Calculated properties

PBE+U run on copper lanthanum aluminum oxide (Cu3LaAl2O6) [C2/m, monoclinic] (remark: doubtful: the cell and its end members may not have kept one structure) finished: ΔE_mix vs. R-3m CuAlO2 and R-3m CuLaO2 = 133.9 meV atom⁻¹